{"formula": "Au2SiSb5Se6", "sg": "P1, #1", "case": "close pair", "xc": "r²SCAN", "remark": "doubtful: it includes the strain energy of another functional's geometry", "interaction energy of the pair (negative for attraction) [eV]": -0.054}